First-principles data

r2SCAN run on Mg2Sn3O8 in P63mc, at 300 K finished: Λ_median of heat-carrying phonons = 110 nm, median velocity of the phonons responsible for heat conduction = 3.4 km s⁻¹, median phonon lifetime (heat-carrying modes) = 27 ps
r2SCAN run on beryl (Be3Al2Si6O18), 600 K finished: Λ_median of heat-carrying phonons = 57 nm, median velocity of the phonons responsible for heat conduction = 5.0 km s⁻¹, median phonon lifetime (heat-carrying modes) = 8.7 ps
r2SCAN run on Ag2Ga2GeO6 in C2/m, 600 K finished: Λ_median of heat-carrying phonons = 27 nm, median velocity of the phonons responsible for heat conduction = 3.9 km s⁻¹, median phonon lifetime (heat-carrying modes) = 7.5 ps
r2SCAN run on inverse spinel MgIn2O4 in Imma, 300 K finished: Λ_median of heat-carrying phonons = 160 nm, median velocity of the phonons responsible for heat conduction = 3.3 km s⁻¹, median phonon lifetime (heat-carrying modes) = 43 ps
r2SCAN run on Sm2TiO5 in Pnma, 300 K finished: Λ_median of heat-carrying phonons = 73 nm, median velocity of the phonons responsible for heat conduction = 3.0 km s⁻¹, median phonon lifetime (heat-carrying modes) = 23 ps
r2SCAN run on Na4SnS4 in P-421c, 300 K finished: Λ_median of heat-carrying phonons = 11 nm, median velocity of the phonons responsible for heat conduction = 2.0 km s⁻¹, median phonon lifetime (heat-carrying modes) = 4.7 ps
r2SCAN run on sibirskite (CaBO2(OH)), 300 K finished: Λ_median of heat-carrying phonons = 21 nm, median velocity of the phonons responsible for heat conduction = 3.3 km s⁻¹, median phonon lifetime (heat-carrying modes) = 5.9 ps
r2SCAN run on Ba4PdTi2O10 in Cmce, 300 K finished: Λ_median of heat-carrying phonons = 11 nm, median velocity of the phonons responsible for heat conduction = 2.4 km s⁻¹, median phonon lifetime (heat-carrying modes) = 4.8 ps
r2SCAN run on Zn2GeAs4 in Pnma, 300 K finished: Λ_median of heat-carrying phonons = 96 nm, median velocity of the phonons responsible for heat conduction = 2.2 km s⁻¹, median phonon lifetime (heat-carrying modes) = 42 ps
r2SCAN run on K2Ge(IO3)6 in R-3, 600 K finished: Λ_median of heat-carrying phonons = 6.4 nm, median velocity of the phonons responsible for heat conduction = 2.0 km s⁻¹, median phonon lifetime (heat-carrying modes) = 3.0 ps
r2SCAN run on Sr2YAlS5 in Cmc21, 600 K finished: Λ_median of heat-carrying phonons = 7.9 nm, median velocity of the phonons responsible for heat conduction = 2.4 km s⁻¹, median phonon lifetime (heat-carrying modes) = 3.5 ps
r2SCAN run on YRhTe in F-43m, 600 K finished: Λ_median of heat-carrying phonons = 12 nm, median velocity of the phonons responsible for heat conduction = 2.3 km s⁻¹, median phonon lifetime (heat-carrying modes) = 4.5 ps